First-principles data

C16H16O2S (P-1) was studied in r²SCAN+rVV10, where its nearest neighbours (H–O) equals 1.01 Å, its nearest neighbours (C–H) equals 1.08 Å, its nearest neighbours (C–O) equals 1.24 Å, its nearest neighbours (C–C) equals 1.38 Å and its nearest neighbours (C–S) equals 1.76 Å.
orthorhombic Au5 In1 La6 (No. 71) was studied in r2SCAN meta-GGA, where its reflectance (450 nm) equals 52 %, its reflectance (550 nm) equals 62 %, its reflectance (633 nm) equals 60 % and its reflectance (650 nm) equals 60 %.
Within r2SCAN meta-GGA, tetragonal Mn1 Ru2 Ta1 (No. 123) is found to have a largest spin moment within a sphere of 3.89 μB.
Within r2SCAN meta-GGA, rhombohedral Pd2 Rb1 S3 (No. 166) is found to have a theoretical band gap of 1.19 eV.
Ti₃SnC₂ MAX phase (No. 194) was studied in r2SCAN meta-GGA, where its theoretical band gap equals 0.00 eV.
Within r²SCAN+rVV10, amorphous 25.8Ga₂O₃·47.8SnO₂·26.4ZnO (remark: a learned potential made the glass) is found to have a density of 5.95 g/cm³.
orthorhombic Er1 Ga1 Pd1 (No. 62) was studied in r2SCAN meta-GGA, where its permittivity at 633 nm (ε1) equals -6.8 and its permittivity at 633 nm (ε2) equals 15.
Electrons in BaCaMgBi2 (Cmc21) was studied in HSE06+SOC, where its highest power factor over relaxation time (with a coefficient of at least 100 microvolt per K, 600 K) equals 9.3 ×10¹⁰ W/(m K² s) and its highest power factor over relaxation time (with a coefficient of at least 100 microvolt per K, 900 K) equals 18 ×10¹⁰ W/(m K² s).